DFT results

- Pd3P2S8 (P-3m1): r2SCAN-L volume of the conventional unit cell (13 atoms) 316.0 Å³, volume per atom 24.31 Å³